DFT results

r2SCAN + spin-orbit coupling gives Ag2BaS3SeSn in P1, no. 1 (remark: The undoped crystal's own electrons and holes change the coefficient by 10 μV/K or more up to 10¹⁸ per cm³ at 900 K, and the second set's often at heavier doping and lower temperature too. Those values hang on the gap, and on giving electrons and holes the same relaxation time. r2SCAN usually makes a gap too narrow. HSE06 gives these bands a gap of 1.21 eV) a σ/τ at zero doping and T = 600 K of 0.0037 ×10¹⁸ per Ω m s and a σ/τ at zero doping and T = 900 K of 0.058 ×10¹⁸ per Ω m s. r2SCAN+rVV10 gives BiCdSb in P-1, no. 2 an average volume of cadmium atoms by Bader partitioning of 24.0 Å^3, an average volume of bismuth atoms by Bader partitioning of 32.0 Å^3 and an average volume of antimony atoms by Bader partitioning of 32.8 Å^3. DFT-r2SCAN predicts that Ag2BiF8Sr in P-1, no. 2 has a volume of 15.1 Å^3/atom. DFT-r2SCAN gives IrNbPtTa in Pmmm, no. 47 a maximum ρλ over the transport axes of 7.71 ×10⁻¹⁶ Ω m². DFT-r2SCAN predicts that CdZn2STe2 in I-4m2 (+3% uniaxial strain along [001]) has a volume of 27.5 Å^3/atom. DFT-r2SCAN predicts that HfSc3Zr4 in Pmm2, no. 25 has a lightness (L*) of 79, a CIE 1976 a* coordinate of 0.00, a b* (CIELAB color) of 0.00 and a chroma (C*ab) of 1. r2SCAN + spin-orbit coupling gives holes in ScGaO3 in P63cm a peak τ-scaled power factor σS²/τ at 300 K of 35 ×10¹⁰ W/(m K² s), a peak τ-scaled power factor σS²/τ at 600 K of 47 ×10¹⁰ W/(m K² s) and a peak τ-scaled power factor σS²/τ at 900 K of 47 ×10¹⁰ W/(m K² s). rev-vdW-DF2 gives a sheet of 1T-HfTe2 in P-3m1 (1 layer) a cleavage energy Ecl of 0.36 J m⁻². DFT-HSE06 gives Fe2O9W2 in P2_1/m, no. 11 a calculated Eg of 2.95 eV. HSE06 + spin-orbit coupling gives electron carriers in paraelectric LiNbO3 a S at carrier concentration 1e+18 cm⁻³ and T = 900 K of -762 μV/K, a S at carrier concentration 1e+19 cm⁻³ and T = 900 K of -564 μV/K, a S at carrier concentration 1e+20 cm⁻³ and T = 900 K of -366 μV/K and a S at carrier concentration 1e+21 cm⁻³ and T = 900 K of -174 μV/K. HSE06+D3(BJ) predicts that Hf2S2Se4Zr in C2/m, no. 12 has a frequency of the lowest Γ-point optical mode (negative values denote imaginary frequencies) of 59.81 1/cm. DFT-r2SCAN predicts that In2MgP2Pt7 in I4/mmm, no. 139 has an Im ε_inter at ħω = 3 eV of 11 and an Im ε_inter at ħω = 5 eV of 5.0. DFT-HSE06 gives CaCu2Sn2 in C2/m, no. 12 (uniaxial strain ∥ [001]: -1%) a frequency of the lowest Γ-point optical mode (negative values denote imaginary frequencies) of 96.43 1/cm. DFT-r2SCAN gives Ti2Ir5Si in Pbam a Vzz(Ti) of -1.20 ×10²¹ V/m², a ηQ(Ti) of 0.24, a Ti quadrupolar coupling constant CQ (absolute value) of 7.18 MHz, a maximum titanium nuclear quadrupole resonance (NQR) frequency of 1.53 MHz, a Vzz(Si) of 3.02 ×10²¹ V/m² and a ηQ(Si) of 0.88. r2SCAN+U gives Cu5O2(SeO3)2Cl2 in P21/c a calculated smallest valence-to-conduction band separation at the same k-point of 1.51 eV. DFT-r2SCAN predicts that the (10-10) surface plane of Bi2La3Se in P-3m1, no. 164 (3.9 Å thick layer) has an E_vac − EF of 2.90 eV. r2SCAN+U+rVV10 shifted to the HSE06 gap predicts that Br6NiTlV in C2, no. 5 has a static index of refraction (electronic only) of 2.09, an electronic dielectric constant of 4.35, a n(589 nm) of 2.27, a birefringence in the long-wavelength limit of 0.058, a double refraction for 589 nm light of 0.143 and an absorption threshold for vertical transitions at α = 1 μm⁻¹ of 2.21 eV. r2SCAN+rVV10 predicts that K2NpRh2Se6 in C2/m, no. 12 has a conduction-band density-of-states effective mass of 3.8 m_e, an effective density of states in the conduction band at 300 K of 1.8e+20 cm^-3, a gap to the next-higher conduction band in the same spin channel of 0.01 eV, a hole mass of 3.3 m_e, a hole density-of-states effective mass of 7.2 m_e and an effective density of states for holes at T = 300 K of 4.9e+20 cm^-3. DFT-HSE06 predicts that BaGa2O4 in P6_3, no. 173 has a calculated Eg of 4.84 eV. r2SCAN+rVV10 predicts that GeS in P2_1/m, no. 11 (calculated at 300 K) has a 50% thermal conductivity accumulation frequency of 52 1/cm and a 90% thermal conductivity accumulation frequency of 135 1/cm. DFT-r2SCAN predicts that Ga12Mo in Im-3m, no. 229 has an incompressibility of 85 GPa. DFT-r2SCAN gives Cs4F12Hg3Sr in Im-3m, no. 229 a calculated Eg of 2.22 eV. DFT-r2SCAN gives Pd2Si in I4/mmm an elastic shear modulus of 45 GPa and a Young's modulus of elasticity of 124 GPa. HSE06@PBE gives the (010) surface plane of ordered CdS0.6Se0.4 in Cm, no. 8 (4.2 Å thick layer) a calculated Eg (direct) of 2.881 eV.